compound	space group	system	method	remark	electron effective mass [m_e]
silver thioarsenate	Pmn2_1	biaxial ε∥ = +1%, (100) plane	DFT-PBEsol	doubtful: the gap is so narrow that the bands may be inverted	0.08
YAgSnS3	C2/m	-	DFT-r2SCAN	-	0.30
SrAgTeCl	P4/nmm	-	PBEsol+D3(BJ)	doubtful: the result may have an error that comes from the set-up or the analysis	0.27
KNa2InCl6	R3	-	r²SCAN+rVV10	-	0.91
zinc indium selenide	R3m	-	r²SCAN+rVV10	-	0.11
YIn4P5	I-4m2	-	r²SCAN+D3(BJ)-ATM	-	0.13
C24H18Cu2I2N4O3	C2	-	r²SCAN+rVV10	-	7.60
NaBrF4	I-4	-	TASK	-	4.05
2H-tin disulfide	-	-	rev-vdW-DF2	-	0.39
Y4N2Br3Cl3	Cm	-	DFT-HSE06	-	1.59
sodium tetrasulfide	I-42d	-	DFT-r2SCAN	-	2.40
RbAlAs2O7	P-1	-	DFT-r2SCAN	-	0.51